crystal	symmetry	functional	result
Na4SSe	Amm2, No. 38	DFT-PBE	volume of the unit cell 265.8 Å³; number of formula units Z 2
NaScTiSnO6	R3, No. 146	DFT-PBEsol	volume of the unit cell (hexagonal axes, 30 atoms) 343.8 Å³
ZrBe12	I4/mmm, No. 139	DFT-r2SCAN	volume of the unit cell 235.6 Å³; number of formula units Z 2
Ba2H3NSe6	P-62m, No. 189	DFT-PBE	volume of the unit cell 301.2 Å³; number of formula units Z 1; volume per atom 25.10 Å³
Y2BiO2	I4/mmm, No. 139	HSE12s	volume of the unit cell 200.4 Å³; number of atoms in the cell 10
CsAgH3	I4/mmm	DFT-r2SCAN	volume of the unit cell (20 atoms) 372.0 Å³
Sc2S2Se	Immm, No. 71	DFT-r2SCAN	volume of the unit cell 228.9 Å³; number of atoms in the cell 10
cubic dititanium carbide	-	rMS-RPBEl	volume of the unit cell (48 atoms) 645.5 Å³
NaCuAsO4	I-4, No. 82	DFT-PBEsol	volume of the unit cell (14 atoms) 194.1 Å³; volume per atom 13.86 Å³
orthorhombic CZGS	-	r2SCAN+rVV10	volume of the unit cell 293.0 Å³; number of formula units Z 2; volume per atom 18.31 Å³
SrFeCO2	P4/mmm, No. 123	SevenNet-0 (machine-learned potential)	volume of the unit cell 59.05 Å³; number of atoms in the cell 5
LiCu3TiTe4	P-43m, No. 215	DFT-PBEsol	volume of the unit cell (Z = 1) 216.9 Å³; volume per atom 24.10 Å³
Cr4Ni15Ga	P4/mmm, No. 123	DFT-r2SCAN	volume of the unit cell 219.6 Å³; number of formula units Z 1; volume per atom 10.98 Å³
CuBSe2	Pna21, No. 33	DFT-HSE06	volume of the unit cell 272.4 Å³; number of formula units Z 4
skutterudite rhodium triphosphide	-	DFT-PBE	volume of the unit cell 523.2 Å³; number of atoms in the cell 32
MgIrLiZn	F222	DFT-r2SCAN	volume of the unit cell (Z = 4) 226.8 Å³
CrFeB2	Pmc21	DFT-PBEsol	volume of the unit cell (Z = 2) 64.08 Å³
YMg5Si	P4/nmm, No. 129	DFT-r2SCAN	volume of the unit cell (Z = 2) 309.0 Å³
BaSrGe2O6	P4/mmm, No. 123	SevenNet-0 (machine-learned potential)	volume of the unit cell 120.7 Å³; number of formula units Z 1
AuBiIn	F-43m, No. 216	DFT-PBEsol	volume of the unit cell (12 atoms) 311.6 Å³
Cu2TlTe2	I4/mmm	MACE-MPA-0 (machine-learned potential)	volume of the unit cell 256.3 Å³; number of formula units Z 2
HgCrO4	I41/amd	r2SCAN+U	volume of the unit cell (24 atoms) 323.8 Å³
Mo7Ir3	P3m1, No. 156	DFT-PBEsol	volume of the unit cell 149.4 Å³; number of formula units Z 1; volume per atom 14.94 Å³
Sc2InAlO6	P-6m2, No. 187	SCAN	volume of the unit cell (10 atoms) 116.8 Å³